Computed values

formula; space group; system; functional; E_surf [J m-2]
Cu4P3Se4(101) surface; P-1; CuSe termination above P; r²SCAN; 0.42